DFT results

- hexagonal GaN, F–O defect pair (F(N)–O(N)): HSE06 binding energy of the complex (Fermi energy at the valence band edge, > 0 is attractive) -0.88 eV, binding energy of the complex (Fermi energy at mid-gap, > 0 is attractive) -0.88 eV, binding energy of the complex (Fermi energy at the conduction band edge, > 0 is attractive) 0.41 eV, binding energy of the complex (neutral pair from neutral constituents, > 0 is attractive) 0.41 eV
- rhombohedral LaAlO3 in R-3c, Mg–vacancy defect pair (Mg(Al)–V(La)): HSE06 (remark: the host may rearrange around Mg_Al–v_La(0)) binding energy of the complex (Mg(Al)^{0} + V(La)^{0} ⇌ (Mg(Al)–V(La))^{0}, > 0 is attractive) 1.42 eV
- HfZrO4 in Pc, La–Mg defect pair (La(Hf)–Mg(Hf)), ordered alloy: HSE06 (remark: the host may rearrange around La_Hf–Mg_Hf(+1); the host may rearrange around Mg_Hf(+1); a lower state of Mg_Hf(+1) may be missing) binding energy of the complex (La(Hf)^{0} + Mg(Hf)^{+} ⇌ (La(Hf)–Mg(Hf))^{+}, > 0 is attractive) 1.15 eV
- zircon-type HfSiO4, oxygen divacancy (V(O)–V(O)): HSE06 binding energy of the complex (V(O)^{2+} + V(O)^{2+} ⇌ (V(O)–V(O))^{4+}, > 0 is attractive) 0.92 eV, binding energy of the complex (V(O)^{0} + V(O)^{2+} ⇌ (V(O)–V(O))^{2+}, > 0 is attractive) 0.97 eV, binding energy of the complex (V(O)^{0} + V(O)^{+} ⇌ (V(O)–V(O))^{+}, > 0 is attractive) 1.22 eV, binding energy of the complex (V(O)^{0} + V(O)^{0} ⇌ (V(O)–V(O))^{0}, > 0 is attractive) 0.18 eV, binding energy of the complex (V(O)^{2-} + V(O)^{0} ⇌ (V(O)–V(O))^{2-}, > 0 is attractive) 0.63 eV, binding energy of the complex (V(O)^{2-} + V(O)^{-} ⇌ (V(O)–V(O))^{3-}, > 0 is attractive) 0.44 eV
- InGaZnO4 in P2/m, Hf on In's site next to W on In's site, an ordered alloy: r²SCAN binding energy of the complex (Hf(In)^{+} + W(In)^{2+} ⇌ (Hf(In)–W(In))^{3+}, > 0 is attractive) -0.37 eV, binding energy of the complex (Hf(In)^{+} + W(In)^{+} ⇌ (Hf(In)–W(In))^{2+}, > 0 is attractive) -0.11 eV
- sapphire (Al2O3), Ge–Zn defect pair (Ge(Al)–Zn(Al)): PBE0 binding energy of the complex (Ge(Al)^{+} + Zn(Al)^{+} ⇌ (Ge(Al)–Zn(Al))^{2+}, > 0 is attractive) -0.36 eV, binding energy of the complex (Ge(Al)^{+} + Zn(Al)^{0} ⇌ (Ge(Al)–Zn(Al))^{+}, > 0 is attractive) 0.10 eV, binding energy of the complex (Ge(Al)^{+} + Zn(Al)^{-} ⇌ (Ge(Al)–Zn(Al))^{0}, > 0 is attractive) 0.68 eV, binding energy of the complex (Ge(Al)^{-} + Zn(Al)^{-} ⇌ (Ge(Al)–Zn(Al))^{2-}, > 0 is attractive) -0.37 eV
- monoclinic HfO2 in P21/c, Ba on Hf's site next to Nb on Hf's site: HSE06 (remark: the host may rearrange around Ba_Hf–Nb_Hf(+1); the host may rearrange around Ba_Hf(0)) binding energy of the complex (Ba(Hf)^{0} + Nb(Hf)^{+} ⇌ (Ba(Hf)–Nb(Hf))^{+}, > 0 is attractive) 0.39 eV
- B3 AlAs, C–O defect pair (C(As)–O(As)): r²SCAN binding energy of the complex (C(As)^{-} + O(As)^{+} ⇌ (C(As)–O(As))^{0}, > 0 is attractive) 0.72 eV, binding energy of the complex (C(As)^{-} + O(As)^{-} ⇌ (C(As)–O(As))^{2-}, > 0 is attractive) -0.07 eV